tetragonal CrFe2Ni5 (I4/mmm) by TM -> net magnetic moment 9.06 μB per formula unit
monoclinic Li2Ba2HfS5 (C2/m) by r²SCAN -> net magnetic moment 0.00 μB per formula unit